DFT results

Calculations on monoclinic Ag1 F6 Li1 Pb2 (P21/c) with a learned potential, on a structure that the potential relaxed and DFT didn't yield a MLIP-relaxed volume (no DFT relaxation) of 14.34 Å^3/atom, an energy of formation ΔEf from a machine-learned interatomic potential at the geometry optimized with that potential rather than DFT of -2.213 eV per atom and a MLP-predicted formation energy with respect to competing phases for a structure relaxed by the MLP only, without DFT of 34 meV/atom.